| crystal | symmetry | method | remark | result |
|---|---|---|---|---|
| NaH3N3C3O3Cl | R3m | r2SCAN meta-GGA | - | unit cell volume (hexagonal axes, 42 atoms) 565.7 Å³ |
| W2HfN3 | I4/mmm | GGA-PBEsol | - | unit cell volume (12 atoms) 124.6 Å³ |
| AlInCu2O4 | P-3m1 | GGA-PBE | - | conventional cell volume 97.78 Å³; number of formula units Z 1 |
| In5P2As2Sb | I-4m2 | DFT-LDA | - | unit cell volume 550.8 Å³; number of formula units Z 2; volume per atom 27.54 Å³ |
| BiSn2Ni6Sb | Pmm2 | SevenNet-l3i5 (machine-learned potential) | - | unit cell volume 162.9 Å³; number of atoms in the cell 10 |
| UN (uranium nitride) | Fm-3m | MS-B86bl | - | unit cell volume (8 atoms) 112.2 Å³; volume per atom 14.02 Å³ |
| Ba4ZnCdSn2 | R-3m | r2SCAN meta-GGA | - | volume of the conventional unit cell (hexagonal axes) 896.5 Å³; number of formula units Z 3; volume per atom 37.35 Å³ |
| NaCl-type sodium iodide | - | vdW-DF2 | - | volume of the conventional unit cell 283.7 Å³; number of atoms in the cell 8 |
| ZnSnSe2 | P-4m2 | r2SCAN meta-GGA | - | volume of the unit cell (4 atoms) 117.1 Å³ |
| Al17Co7Ti6 | Fm-3m | r2SCAN meta-GGA | - | cell volume 1631 Å³; number of atoms in the cell 120 |
| Mg3Sb2As4 | P-43m | PET-OMAD-S (machine-learned potential) | - | cell volume (Z = 1) 248.7 Å³ |
| SrLu2H4O2 | I4/mmm | r2SCAN meta-GGA | - | volume of the unit cell (18 atoms) 239.0 Å³ |
| C3GeSi10 | R3m | GFN1-xTB (tight binding) | - | cell volume V (hexagonal axes, Z = 3) 728.4 Å³ |
| Bi4SSeTe4 | Pm | rVV10 | - | cell volume 333.3 Å³; number of atoms in the cell 10 |
| LiK5S3 | P-62m | r2SCAN meta-GGA | - | cell volume V (Z = 1) 283.0 Å³; volume per atom 31.45 Å³ |
| Ir6TiHf | Fm-3m | GGA-PBEsol | - | conventional cell volume 467.4 Å³; number of formula units Z 4 |
| Al3Ir2Fe | P4/mmm | r2SCAN meta-GGA | - | unit cell volume (6 atoms) 76.50 Å³; volume per atom 12.75 Å³ |
| Pu3ThRb4Se8 | R-3m | r2SCAN+rVV10 | - | volume of the unit cell (hexagonal axes) 1544 Å³; number of formula units Z 3; volume per atom 32.17 Å³ |
| Pb6S5Te | P2/m | GGA-PBE | - | unit cell volume 341.0 Å³; number of formula units Z 1 |
| In4Ga2P3As3 | P3m1 | r2SCAN meta-GGA | - | unit cell volume (Z = 1) 302.4 Å³ |
| hcp scandium | - | PBE+D3 | - | conventional cell volume 46.92 Å³; number of atoms in the cell 2; volume per atom 23.46 Å³ |
| Pt9Fe2Mn | P4/mmm | HSE06 hybrid DFT | not the ground state | unit cell volume 178.0 Å³; number of formula units Z 1; volume per atom 14.83 Å³ |
| Mg4ZnSeTe4 | I-4m2 | AM05 | - | volume of the unit cell 625.2 Å³; number of atoms in the cell 20 |
| Ti2Pt | I4/mmm | EAM (force field) | - | unit cell volume 101.6 Å³; number of formula units Z 2; volume per atom 16.94 Å³ |
| CoZr2 | I4/mcm | DFT-LDA | - | unit cell volume 204.7 Å³; number of atoms in the cell 12 |
| Zn2Sr3Sb4 | C2/m | r2SCAN+rVV10 | - | conventional cell volume 533.0 Å³; number of formula units Z 2; volume per atom 29.61 Å³ |
| Ag3CuIn3 | P63/mmc | r2SCAN meta-GGA | - | unit-cell volume (14 atoms) 276.1 Å³ |
| Ga3Ni2Ca | P6/mmm | r2SCAN meta-GGA | - | volume of the conventional unit cell 94.62 Å³; number of formula units Z 1; volume per atom 15.77 Å³ |
| TaNb4P5 | P-6m2 | GGA-PBEsol | - | volume of the unit cell 155.6 Å³; number of formula units Z 1 |
| Os2Y | Fd-3m | HSE06 hybrid DFT | - | volume of the conventional unit cell 424.7 Å³; number of formula units Z 8; volume per atom 17.70 Å³ |
| LaNi | Cmcm | r2SCAN meta-GGA | - | conventional cell volume (Z = 4) 181.9 Å³ |
| Al4AgAu3La2 | P-4m2 | HSE06 hybrid DFT | - | cell volume V 209.2 Å³; number of atoms in the cell 10 |